Simulation summary

When Li5Hg3 in P63/mcm is calculated with a learned potential, harmonic, on a structure that the potential relaxed and DFT didn't, the ratio of the lowest phonon gap's upper edge to its lower (1 if there is no gap) by a learned potential is 2.98, the zero-point energy by a learned potential is 35.7 meV per atom and the vibrational entropy at 298 K by a learned potential is 289.6 J/(mol K).